Computed values

trigonal BaCu$_{2}$GeS$_{4}$ (P3$_{1}$21)
functional: vdW-DF3-opt2
unit-cell volume (Z = 3): 516.7 Å³